According to r²SCAN, Nb$_2$Be$_{17}$ [R$\bar{3}$m] has an unscreened free-carrier plasma energy ħω_p of 4.43 eV, a minimum unscreened plasma energy over polarizations of 4.32 eV, a lowest bulk plasmon energy of 19.97 eV, a percentage of solar radiation absorbed by an opaque slab of 44 %, a light transmittance τ$_v$ of a 10 nm layer of 26 % and an energy width ΔE of the hyperbolic window of 0.00 eV.
At the r²SCAN level, Nb$_3$Au$_2$ [I4/mmm] shows an unscreened free-carrier plasma energy ħω_p of 4.25 eV, a minimum unscreened plasma energy over polarizations of 3.61 eV, a lowest bulk plasmon energy of 11.97 eV, a percentage of solar radiation absorbed by an opaque slab of 42 %, a light transmittance τ$_v$ of a 10 nm layer of 15 % and an energy width ΔE of the hyperbolic window of 0.00 eV.
According to r²SCAN, Mg$_7$In$_3$ [C2/m] has an unscreened free-carrier plasma energy ħω_p of 6.87 eV, a minimum unscreened plasma energy over polarizations of 6.70 eV, a lowest bulk plasmon energy of 11.41 eV, a Q$_{LSP}$ (−ε′/ε″) at 633 nm of 1.8, a percentage of solar radiation absorbed by an opaque slab of 16 % and a light transmittance τ$_v$ of a 10 nm layer of 17 %.
According to r²SCAN+rVV10, LiTeI4 [Cccm] has an unscreened free-carrier plasma energy ħω_p of 4.12 eV, a minimum unscreened plasma energy over polarizations of 0.29 eV, a lowest bulk plasmon energy of 3.46 eV, an optical transparency window width ΔE above the plasmon of 0.00 eV and a percentage of solar radiation absorbed by an opaque slab of 47 %.
According to r²SCAN, KEuPd$_4$ [F$\bar{4}$3m] has an unscreened free-carrier plasma energy ħω_p of 3.06 eV, a lowest bulk plasmon energy of 8.56 eV, a Q$_{LSP}$ (−ε′/ε″) at 633 nm of 0.13, a percentage of solar radiation absorbed by an opaque slab of 46 %, a light transmittance τ$_v$ of a 10 nm layer of 27 % and an interband ε$_2$ averaged over 800–2500 nm of 23.
According to r²SCAN, Ba2Zn3Si [Fmmm] has an unscreened free-carrier plasma energy ħω_p of 2.41 eV, a minimum unscreened plasma energy over polarizations of 1.79 eV, a lowest bulk plasmon energy of 9.89 eV, a Q$_{LSP}$ (−ε′/ε″) at 633 nm of 0.42, a percentage of solar radiation absorbed by an opaque slab of 47 % and a light transmittance τ$_v$ of a 10 nm layer of 46 %.
At the r²SCAN level, SrRh6Si3As [P-6m2] shows an unscreened free-carrier plasma energy ħω_p of 3.34 eV, a lowest bulk plasmon energy of 18.58 eV, a percentage of solar radiation absorbed by an opaque slab of 47 %, a light transmittance τ$_v$ of a 10 nm layer of 21 %, an energy width ΔE of the hyperbolic window of 0.00 eV and an interband ε$_2$ averaged over 800–2500 nm of 27.
At the r²SCAN level, VW$_2$Al [Ama2] shows an unscreened free-carrier plasma energy ħω_p of 2.24 eV, a lowest bulk plasmon energy of 21.74 eV, a percentage of solar radiation absorbed by an opaque slab of 40 %, a light transmittance τ$_v$ of a 10 nm layer of 15 %, an energy width ΔE of the hyperbolic window of 0.00 eV and an interband ε$_2$ averaged over 800–2500 nm of 52.
At the r²SCAN level, SrAg$_4$In$_6$ [P$\bar{6}$m2] shows an unscreened free-carrier plasma energy ħω_p of 4.76 eV, a minimum unscreened plasma energy over polarizations of 4.43 eV, a lowest bulk plasmon energy of 10.40 eV, a Q$_{LSP}$ (−ε′/ε″) at 633 nm of 0.98, a percentage of solar radiation absorbed by an opaque slab of 23 % and a light transmittance τ$_v$ of a 10 nm layer of 20 %.
At the r²SCAN level, Ti$_3$Co$_4$In [P4/mmm] shows an unscreened free-carrier plasma energy ħω_p of 3.05 eV, a minimum unscreened plasma energy over polarizations of 2.63 eV, a lowest bulk plasmon energy of 14.46 eV, a percentage of solar radiation absorbed by an opaque slab of 47 %, a light transmittance τ$_v$ of a 10 nm layer of 15 % and an energy width ΔE of the hyperbolic window of 0.00 eV.
According to r²SCAN, Hf4ZrRu5 [P4/mmm] has an unscreened free-carrier plasma energy ħω_p of 4.19 eV, a minimum unscreened plasma energy over polarizations of 3.98 eV, a lowest bulk plasmon energy of 12.77 eV, a percentage of solar radiation absorbed by an opaque slab of 47 %, a light transmittance τ$_v$ of a 10 nm layer of 21 % and an energy width ΔE of the hyperbolic window of 0.00 eV.
According to r²SCAN, Co$_2$RhAl$_8$ [Immm] has an unscreened free-carrier plasma energy ħω_p of 3.94 eV, a minimum unscreened plasma energy over polarizations of 3.36 eV, a lowest bulk plasmon energy of 18.05 eV, a percentage of solar radiation absorbed by an opaque slab of 46 %, a light transmittance τ$_v$ of a 10 nm layer of 23 % and an energy width ΔE of the hyperbolic window of 0.00 eV.